First-principles data

| crystal | symmetry | theory | remark | result |
|---|---|---|---|---|
| amorphous HfO$_{2}$ covered by AuBe | - | r2SCAN with HSE06 band edges | a learned potential made the glass; doubtful | Schottky barrier Φ$_{p}$ 4.11 eV |
| ordered K$_{0.75}$Na$_{0.25}$TlBr$_{2}$ | R$\bar{3}$m | r2SCAN+rVV10 | - | bromine 4p band centre (filled states only, valence band top at zero) -1.51 eV |
| FeNa$_{3}$O$_{3}$ | P2$_{1}$/c | r2SCAN+U | - | bulk elastic modulus 67 GPa |
| NbPt$_{2}$W | Pmmm | PBEsol | - | formation enthalpy -0.45 eV atom⁻¹ |